First-principles data

Task: estimate the PBE result for SrAlGeH (space group P3m1).
Answer: unit cell volume 80.01 Å³, number of formula units Z 1 and volume per atom 20.00 Å³

Task: estimate the r²SCAN+rVV10 result for monoclinic W2Nb2S4TeSe3 (space group Pm, No. 6).
Answer: unit cell volume (12 atoms) 249.1 Å³

Q: What does r²SCAN give for Be2NiO3 (space group Cmc21)?
A: The unit cell volume (Z = 4) is 194.2 Å³.

Q: What does r²SCAN+D4 give for LiBiSe2 (space group Fdd2)?
A: The unit cell volume is 776.0 Å³ and the number of formula units Z is 8.